LC-ωPBE predicts that Se substituting for Te (site 3 of 5) in TlGe3SbTe5 (Cm) (1 in 15) has a calculated widest band gap in the vicinity of the Fermi level of 4.105 eV and a calculated E_LUMO − E_HOMO of 4.105 eV.
PET-MAD-S 1.6 (machine-learned potential) predicts that Tl2LiNa2Br5 (C2/m) has a bulk modulus K of 20 GPa.
r2SCAN+U predicts that FeCrO3 (R-3) (remark: without LO-TO splitting) has a highest-frequency Γ mode without LO–TO splitting of 670 1/cm.
PET-OMat-S (machine-learned potential) gives Al2Ga3As4Sb (Cm) (remark: without LO-TO splitting) a highest-frequency Γ mode without LO–TO splitting of 345 1/cm.
r2SCAN+rVV10 gives In2Pd3Sr (20-21) (P6/mmm) a work function φ of 3.91 eV.
r2SCAN+rVV10 shifted to the HSE06 gap gives MnZnTeSe (R3m) a calculated onset–gap separation (E_onset − E_gap) of 0.18 eV, an optical absorption edge at 10 μm⁻¹ (direct transitions only) of 3.28 eV, an α at 589 nm (direct transitions only) of 0.00 per μm and a photovoltaic efficiency limit of a 0.5 μm film from direct optical transitions of 6.7 %.
r2SCAN gives HfInCuS3 (P21/m) an In quadrupolar coupling magnitude of 44.9 MHz, a highest pure quadrupole resonance frequency of indium of 6.91 MHz, a V_zz(Hf) of -6.48 ×10²¹ V/m², a hafnium electric field gradient (EFG) asymmetry parameter of 0.65, a Hf quadrupolar coupling magnitude of 528 MHz and a highest pure quadrupole resonance frequency of hafnium of 108 MHz.
r2SCAN predicts that A15 IrV3 (221) has a surface energy γ of 3.48 J/m^2.
r2SCAN predicts that Gd2WO6 (P212121) (at 300 K) has a median free path of the heat carriers of 50 nm, a median velocity of the phonons responsible for heat conduction of 2.4 km s⁻¹ and a median lifetime of the phonons responsible for heat conduction of 18 ps.
LC-ωPBE gives antifluorite Na2Te (r2SCAN+rVV10 optimized structure) a calculated electronic band gap of 7.33 eV.
r2SCAN gives Tl2Rb3CsF6 (C2/m) a calculated lowest direct energy gap with spin–orbit effects of 4.32 eV.
HLE16 predicts that a neutral Te-on-S antisite (site 1 of 2) in a sheet of In4S2Se3Te (20-atom cell) (remark: doubtful) has an electron affinity of 6.40 eV.
r2SCAN gives PrNiGe2 (Cmcm) a bulk modulus K of 104 GPa.
r2SCAN+D3(BJ) predicts that SnTi2HfS8 (P3m1) (P = 3 GPa) has a V/N of 19.8 Å3/atom.
r2SCAN+rVV10 with HSE06 band edges predicts that a calcium fluoride (110)/trigonal silicon nitride (10-10) stack has a valence band step from the substrate to the film of -3.47 eV and a conduction band step from the substrate to the film of -0.118 eV.
r2SCAN gives BaCaMg2Au4 (R-3m) a (ρλ)_max (worst transport axis) of 36.0 ×10⁻¹⁶ Ω m².